First-principles data

r2SCAN + SOC predicts that valence-band holes in MoSb₂O₆ (space group P1̄) has a thermopower S with 1e+18 carriers/cm³ at 300 K of 640 μV/K, a thermopower S with 1e+19 carriers/cm³ at 300 K of 442 μV/K, a thermopower S with 1e+20 carriers/cm³ at 300 K of 246 μV/K and a thermopower S with 1e+21 carriers/cm³ at 300 K of 68 μV/K.